Q: What does DFT (r2SCAN) give for ScRhCuSi2 (space group I-4m2)?
A: The mean Bader basin volume (Sc) is 11.3 Å³, the mean Bader basin volume (Rh) is 19.4 Å³, the mean Bader basin volume (Cu) is 12.9 Å³ and the mean Bader basin volume (Si) is 15.6 Å³.

Q: What does r²SCAN+rVV10 give for tetragonal Ba5SiAt4 (space group I4/m)?
A: The mean Bader basin volume (Ba) is 32.5 Å³, the mean Bader basin volume (Si) is 56.0 Å³ and the mean Bader basin volume (At) is 56.7 Å³.